We ran HSE06+SOC on mobile electrons in Ag2 Ge1 Se4 Sr1 [#23] and found that its Seebeck coefficient at 600 K (doping 1e+18 per cm³) is -487 μV/K, its Seebeck coefficient at 600 K (doping 1e+19 per cm³) is -294 μV/K, its Seebeck coefficient at 600 K (doping 1e+20 per cm³) is -129 μV/K and its Seebeck coefficient at 600 K (doping 1e+21 per cm³) is -73 μV/K.

We ran HSE06+SOC on electrons in Sc2Se3 [C2/m] and found that its Seebeck coefficient at 600 K (doping 1e+18 per cm³) is -593 μV/K, its Seebeck coefficient at 600 K (doping 1e+19 per cm³) is -396 μV/K, its Seebeck coefficient at 600 K (doping 1e+20 per cm³) is -208 μV/K and its Seebeck coefficient at 600 K (doping 1e+21 per cm³) is -62 μV/K.

We ran HSE06+SOC on mobile electrons in Ba1 Bi2 F12 [#2] and found that its Seebeck coefficient at 600 K (doping 1e+18 per cm³) is -575 μV/K, its Seebeck coefficient at 600 K (doping 1e+19 per cm³) is -378 μV/K, its Seebeck coefficient at 600 K (doping 1e+20 per cm³) is -190 μV/K and its Seebeck coefficient at 600 K (doping 1e+21 per cm³) is -48 μV/K.

When hole transport in O4 P1 Sb1 [#11] is calculated with HSE06+SOC, the Seebeck coefficient at 600 K (doping 1e+18 per cm³) is 659 μV/K, the Seebeck coefficient at 600 K (doping 1e+19 per cm³) is 461 μV/K, the Seebeck coefficient at 600 K (doping 1e+20 per cm³) is 268 μV/K and the Seebeck coefficient at 600 K (doping 1e+21 per cm³) is 115 μV/K.

When hole transport in Rh1 S1 Sn1 [#14] is calculated with HSE06+SOC, the Seebeck coefficient at 600 K (doping 1e+18 per cm³) is 416 μV/K, the Seebeck coefficient at 600 K (doping 1e+19 per cm³) is 397 μV/K, the Seebeck coefficient at 600 K (doping 1e+20 per cm³) is 216 μV/K and the Seebeck coefficient at 600 K (doping 1e+21 per cm³) is 75 μV/K.

We ran r2SCAN+SOC on hole transport in Mg1 O3 Zr1 [#161] (remark: The holes are so heavy that they may hop rather than move in bands, which the calculation assumes) and found that its Seebeck coefficient at 600 K (doping 1e+18 per cm³) is 898 μV/K, its Seebeck coefficient at 600 K (doping 1e+19 per cm³) is 700 μV/K, its Seebeck coefficient at 600 K (doping 1e+20 per cm³) is 502 μV/K and its Seebeck coefficient at 600 K (doping 1e+21 per cm³) is 303 μV/K.

When mobile electrons in La2 O9 Ti3 [#12] is calculated with r2SCAN+SOC, the Seebeck coefficient at 600 K (doping 1e+18 per cm³) is -642 μV/K, the Seebeck coefficient at 600 K (doping 1e+19 per cm³) is -444 μV/K, the Seebeck coefficient at 600 K (doping 1e+20 per cm³) is -250 μV/K and the Seebeck coefficient at 600 K (doping 1e+21 per cm³) is -76 μV/K.

We ran HSE06+SOC on mobile electrons in As1 Mg1 Na1 [#129] and found that its Seebeck coefficient at 600 K (doping 1e+18 per cm³) is -348 μV/K, its Seebeck coefficient at 600 K (doping 1e+19 per cm³) is -166 μV/K and its Seebeck coefficient at 600 K (doping 1e+20 per cm³) is -72 μV/K.

When mobile electrons in B2 Cd1 H8 [#102] is calculated with r2SCAN+SOC, the Seebeck coefficient at 600 K (doping 1e+18 per cm³) is -482 μV/K, the Seebeck coefficient at 600 K (doping 1e+19 per cm³) is -288 μV/K and the Seebeck coefficient at 600 K (doping 1e+20 per cm³) is -130 μV/K.

When holes in CaZnTi2O6 [C2/c] is calculated with HSE06+SOC, the Seebeck coefficient at 600 K (doping 1e+18 per cm³) is 757 μV/K, the Seebeck coefficient at 600 K (doping 1e+19 per cm³) is 559 μV/K, the Seebeck coefficient at 600 K (doping 1e+20 per cm³) is 362 μV/K and the Seebeck coefficient at 600 K (doping 1e+21 per cm³) is 176 μV/K.

We ran HSE06+SOC on hole transport in As1 In1 Se1 Zn1 [#160] and found that its Seebeck coefficient at 600 K (doping 1e+18 per cm³) is 493 μV/K, its Seebeck coefficient at 600 K (doping 1e+19 per cm³) is 303 μV/K, its Seebeck coefficient at 600 K (doping 1e+20 per cm³) is 154 μV/K and its Seebeck coefficient at 600 K (doping 1e+21 per cm³) is 62 μV/K.

We ran r2SCAN+SOC on hole transport in Ga1 S6 Y3 [#36] and found that its Seebeck coefficient at 600 K (doping 1e+18 per cm³) is 691 μV/K, its Seebeck coefficient at 600 K (doping 1e+19 per cm³) is 493 μV/K, its Seebeck coefficient at 600 K (doping 1e+20 per cm³) is 301 μV/K and its Seebeck coefficient at 600 K (doping 1e+21 per cm³) is 144 μV/K.

We ran r2SCAN+SOC on holes in calcium-ferrite-type CaGa2O4 [Pnma] and found that its Seebeck coefficient at 600 K (doping 1e+18 per cm³) is 833 μV/K, its Seebeck coefficient at 600 K (doping 1e+19 per cm³) is 634 μV/K, its Seebeck coefficient at 600 K (doping 1e+20 per cm³) is 436 μV/K and its Seebeck coefficient at 600 K (doping 1e+21 per cm³) is 240 μV/K.

When mobile electrons in O3 Pb1 Rb2 [#36] is calculated with HSE06+SOC, the Seebeck coefficient at 600 K (doping 1e+18 per cm³) is -491 μV/K, the Seebeck coefficient at 600 K (doping 1e+19 per cm³) is -296 μV/K and the Seebeck coefficient at 600 K (doping 1e+20 per cm³) is -124 μV/K.

When holes in Ca2NH [Fd-3m] is calculated with HSE06+SOC, the Seebeck coefficient at 600 K (doping 1e+18 per cm³) is 835 μV/K, the Seebeck coefficient at 600 K (doping 1e+19 per cm³) is 636 μV/K, the Seebeck coefficient at 600 K (doping 1e+20 per cm³) is 438 μV/K and the Seebeck coefficient at 600 K (doping 1e+21 per cm³) is 243 μV/K.

We ran r2SCAN+SOC on hole transport in zircon-type LuVO₄ [#141] (remark: The holes are so heavy that they may hop rather than move in bands, which the calculation assumes) and found that its Seebeck coefficient at 600 K (doping 1e+18 per cm³) is 890 μV/K, its Seebeck coefficient at 600 K (doping 1e+19 per cm³) is 692 μV/K, its Seebeck coefficient at 600 K (doping 1e+20 per cm³) is 493 μV/K and its Seebeck coefficient at 600 K (doping 1e+21 per cm³) is 298 μV/K.

We ran HSE06+SOC on hole transport in Ba1 Mg2 O7 Ti2 [#44] and found that its Seebeck coefficient at 600 K (doping 1e+18 per cm³) is 721 μV/K, its Seebeck coefficient at 600 K (doping 1e+19 per cm³) is 523 μV/K, its Seebeck coefficient at 600 K (doping 1e+20 per cm³) is 325 μV/K and its Seebeck coefficient at 600 K (doping 1e+21 per cm³) is 133 μV/K.

We ran r2SCAN+SOC on hole transport in hexagonal diamond Si [#194] (remark: The undoped crystal's own electrons and holes change the coefficient by 10 μV/K or more up to 10¹⁸ per cm³ at 600 K and up to 10¹⁹ at 900 K, and the second set's often at heavier doping and lower temperature too. Those values, of which some even have their sign reversed, hang on the gap, and on giving electrons and holes the same relaxation time. r2SCAN usually makes a gap too narrow. HSE06 gives these bands a gap of 0.95 eV) and found that its Seebeck coefficient at 600 K (doping 1e+18 per cm³) is 474 μV/K, its Seebeck coefficient at 600 K (doping 1e+19 per cm³) is 331 μV/K, its Seebeck coefficient at 600 K (doping 1e+20 per cm³) is 152 μV/K and its Seebeck coefficient at 600 K (doping 1e+21 per cm³) is 50 μV/K.

We ran r2SCAN+SOC on mobile electrons in Ag1 Bi1 K2 [#63] (remark: The undoped crystal's own electrons and holes change the coefficient by 10 μV/K or more up to 10¹⁸ per cm³ at 900 K, and the second set's often at heavier doping and lower temperature too. Those values hang on the gap, and on giving electrons and holes the same relaxation time. r2SCAN usually makes a gap too narrow. HSE06 gives these bands a gap of 1.12 eV) and found that its Seebeck coefficient at 600 K (doping 1e+18 per cm³) is -445 μV/K, its Seebeck coefficient at 600 K (doping 1e+19 per cm³) is -261 μV/K, its Seebeck coefficient at 600 K (doping 1e+20 per cm³) is -135 μV/K and its Seebeck coefficient at 600 K (doping 1e+21 per cm³) is -89 μV/K.

We ran HSE06+SOC on mobile electrons in aluminate sodalite Cd₄Al₆O₁₂Te and found that its Seebeck coefficient at 600 K (doping 1e+18 per cm³) is -451 μV/K, its Seebeck coefficient at 600 K (doping 1e+19 per cm³) is -257 μV/K and its Seebeck coefficient at 600 K (doping 1e+20 per cm³) is -96 μV/K.

When mobile electrons in Ag1 O2 Y1 [#194] is calculated with HSE06+SOC, the Seebeck coefficient at 600 K (doping 1e+18 per cm³) is -535 μV/K, the Seebeck coefficient at 600 K (doping 1e+19 per cm³) is -338 μV/K and the Seebeck coefficient at 600 K (doping 1e+20 per cm³) is -156 μV/K.

When mobile electrons in Cu2 Se3 Si1 Te1 Zn1 [#8] is calculated with HSE06+SOC, the Seebeck coefficient at 600 K (doping 1e+18 per cm³) is -409 μV/K, the Seebeck coefficient at 600 K (doping 1e+19 per cm³) is -231 μV/K and the Seebeck coefficient at 600 K (doping 1e+20 per cm³) is -101 μV/K.

When electrons in RbBiF6 [R-3] is calculated with r2SCAN+SOC, the Seebeck coefficient at 600 K (doping 1e+18 per cm³) is -609 μV/K, the Seebeck coefficient at 600 K (doping 1e+19 per cm³) is -412 μV/K, the Seebeck coefficient at 600 K (doping 1e+20 per cm³) is -221 μV/K and the Seebeck coefficient at 600 K (doping 1e+21 per cm³) is -71 μV/K.

We ran HSE06+SOC on hole transport in Pb1 Se2 [#205] and found that its Seebeck coefficient at 600 K (doping 1e+18 per cm³) is 341 μV/K, its Seebeck coefficient at 600 K (doping 1e+19 per cm³) is 240 μV/K and its Seebeck coefficient at 600 K (doping 1e+20 per cm³) is 97 μV/K.